Formula	Space group	Case	Functional	Remark	Result	experiment
CdTlNa$_{2}$F$_{8}$	Pmmm, no. 47	-	r²SCAN	-	energy above hull 50 meV/atom; cohesive energy 3.29 eV/atom; states at Fermi level 0.55 per eV per atom; unenhanced Sommerfeld coefficient 15.5 mJ/(mol K²); density 5.55 g/cm³; formation energy with spin-orbit coupling -2.254 eV/atom	-
ordered SnTa$_{0.5}$Nb$_{0.5}$Te$_{2}$	P$\bar{6}$m2, no. 187	-	r2SCAN+rVV10	-	energy above hull 112 meV/atom; cohesive energy 4.29 eV/atom; states at Fermi level 0.49 per eV per atom; unenhanced Sommerfeld coefficient 4.64 mJ/(mol K²); density 7.57 g/cm³; formation energy with spin-orbit coupling -0.275 eV/atom	-
Pt$_{5}$PdV$_{2}$	Pbam, no. 55	-	r²SCAN	-	energy above hull 7 meV/atom; cohesive energy 5.72 eV/atom; states at Fermi level 0.91 per eV per atom; unenhanced Sommerfeld coefficient 17.28 mJ/(mol K²); density 16.64 g/cm³; formation energy with spin-orbit coupling -0.477 eV/atom	-
amorphous Cu$_{0.59}$Zr$_{0.41}$ alloy	-	-	r²SCAN	a learned potential made the glass	vibrational entropy at 300 K 4.41 k_B per atom; zero-point energy 27.4 meV/atom	-
CdIr$_{3}$V$_{2}$	P4/mmm, no. 123	-	PBEsol+DMFT	-	electronic heat capacity coefficient γ 17.478 mJ/(mol K²)	-
Ca2MgNi9	R-3m	-	r²SCAN	-	energy above hull 56 meV/atom; cohesive energy 4.04 eV/atom; states at Fermi level 0.71 per eV per atom; unenhanced Sommerfeld coefficient 20.0 mJ/(mol K²); density 6.39 g/cm³	-
MoLaN$_{2}$	P4/mmm, no. 123	-	PBEsol+DMFT	-	electronic heat capacity coefficient γ 3.640 mJ/(mol K²)	-
Pd$_{3}$Rb$_{2}$S$_{4}$	Fddd, no. 70	-	r²SCAN	-	vibrational entropy (50 K) 56.7 J/(mol K); vibrational entropy (100 K) 130.5 J/(mol K); vibrational entropy (200 K) 246.6 J/(mol K); vibrational entropy (298 K) 326.7 J/(mol K); vibrational entropy (600 K) 477.0 J/(mol K); vibrational entropy (1000 K) 590.4 J/(mol K)	-
Al$_{5}$Sb$_{3}$Te$_{3}$	Pmm2, no. 25	-	r2SCAN+rVV10	-	isochoric heat capacity (50 K) 96 J/(mol K); isochoric heat capacity (100 K) 161 J/(mol K); isochoric heat capacity (200 K) 229 J/(mol K); isochoric heat capacity (298 K) 251 J/(mol K); isochoric heat capacity (600 K) 268 J/(mol K); isochoric heat capacity (1000 K) 272 J/(mol K)	-
Zr$_{3}$Sc	P6$_{3}$/mmc, no. 194	-	r2SCAN, harmonic, at constant volume	-	harmonic heat capacity at 298 K by r2SCAN 95.6 J/(mol K)	-
Ho$_{3}$LiGe$_{2}$O$_{8}$F$_{2}$	C2/c, no. 15	-	r²SCAN	-	vibrational entropy (50 K) 24 J/(mol K); vibrational entropy (100 K) 88 J/(mol K); vibrational entropy (200 K) 222 J/(mol K); vibrational entropy (298 K) 334 J/(mol K); vibrational entropy (600 K) 574 J/(mol K); vibrational entropy (1000 K) 770 J/(mol K)	-
V$_{2}$Ti$_{2}$N$_{3}$	C2/m, no. 12	-	r²SCAN	-	energy above hull 72 meV/atom; cohesive energy 6.23 eV/atom; states at Fermi level 0.49 per eV per atom; unenhanced Sommerfeld coefficient 7.98 mJ/(mol K²); density 5.60 g/cm³	-
SnPdNiLaSb	P4/nmm, no. 129	-	r²SCAN	-	energy above hull 21 meV/atom; cohesive energy 4.53 eV/atom; states at Fermi level 0.42 per eV per atom; unenhanced Sommerfeld coefficient 4.95 mJ/(mol K²); density 8.43 g/cm³; formation energy with spin-orbit coupling -0.829 eV/atom	-
barium zincate (BaZnO$_{2}$)	Cmcm, no. 63	-	r²SCAN	-	vibrational entropy (50 K) 10.4 J/(mol K); vibrational entropy (100 K) 34.4 J/(mol K); vibrational entropy (200 K) 77.6 J/(mol K); vibrational entropy (298 K) 110.4 J/(mol K); vibrational entropy (600 K) 174.8 J/(mol K); vibrational entropy (1000 K) 224.4 J/(mol K)	-
GaCoCuF$_{6}$	P$\bar{3}$1c, no. 163	-	r2SCAN+U	-	vibrational entropy (50 K) 24.3 J/(mol K); vibrational entropy (100 K) 71.1 J/(mol K); vibrational entropy (200 K) 162.9 J/(mol K); vibrational entropy (298 K) 234.0 J/(mol K); vibrational entropy (600 K) 378.0 J/(mol K); vibrational entropy (1000 K) 490.5 J/(mol K)	-
VTi$_{3}$Zr$_{2}$O$_{2}$	Imm2, no. 44	ε_[010] = -3.6%, uniaxial	PBEsol+DMFT	-	electronic heat capacity coefficient γ 14.464 mJ/(mol K²)	-
SnAg$_{2}$SeS$_{2}$	Cmc2$_{1}$, no. 36	element: Ag	a learned potential, harmonic, on a structure that the potential relaxed and DFT didn't	-	ratio of the lowest phonon gap's upper edge to its lower (1 if there is no gap) by a learned potential 1.35; zero-point energy by a learned potential 29.0 meV per atom; vibrational entropy at 298 K by a learned potential 249.0 J/(mol K); mean frequency of Ag's vibrations by a learned potential 69 cm⁻¹	-
zinc oxide (ZnO)	P4$_{2}$/mnm, no. 136	-	r2SCAN, quasi-harmonic to first order, at constant pressure, with the electrons' part, if any	-	heat capacity at constant pressure at 300 K by r2SCAN 40.2 J/(mol K)	ZnO (wurtzite, P63mc): heat capacity 40.2 J/(mol K) (298 K)
Al$_{4}$GdNd$_{3}$O$_{12}$	Pm, no. 6	-	harmonic phonons (r2SCAN, with PBEsol's Born charges)	-	ratio of the lowest phonon gap's upper edge to its lower (1 if there is no gap) by r2SCAN 1; zero-point energy by r2SCAN 72.1 meV per atom; vibrational entropy at 298 K by r2SCAN 346 J/(mol K); harmonic heat capacity at 298 K by r2SCAN 366 J/(mol K)	-
manganese (Mn)	P6$_{3}$/mmc, no. 194	-	PBEsol+DMFT	-	electronic heat capacity coefficient γ 4.171 mJ/(mol K²)	Mn (phase not stated): Sommerfeld coefficient 13.8 mJ/(mol K²) (2 to 4 K)
BaCaGe	Pnma	-	r²SCAN	-	isochoric heat capacity (50 K) 36.3 J/(mol K); isochoric heat capacity (100 K) 59.4 J/(mol K); isochoric heat capacity (200 K) 70.2 J/(mol K); isochoric heat capacity (298 K) 72.6 J/(mol K); isochoric heat capacity (600 K) 74.4 J/(mol K); isochoric heat capacity (1000 K) 74.7 J/(mol K)	-
Cu$_{2}$CdCo$_{6}$Si$_{3}$	Cmmm, no. 65	-	PBEsol+DMFT	-	electronic heat capacity coefficient γ 25.94 mJ/(mol K²)	-
anti-NiAs-type niobium nitride (NbN)	-	at 5 GPa	r²SCAN	-	entropy at 298.15 K 29.94 J/(mol K)	NbN (phase not stated) at ambient pressure: standard entropy 8.25 cal/(mol K) (298 K)
Ru$_{2}$MgO$_{6}$	P$\bar{3}$1m, no. 162	-	r²SCAN	-	vibrational entropy (50 K) 8.1 J/(mol K); vibrational entropy (100 K) 33.3 J/(mol K); vibrational entropy (200 K) 98.1 J/(mol K); vibrational entropy (298 K) 157.5 J/(mol K); vibrational entropy (600 K) 290.7 J/(mol K); vibrational entropy (1000 K) 399.6 J/(mol K)	-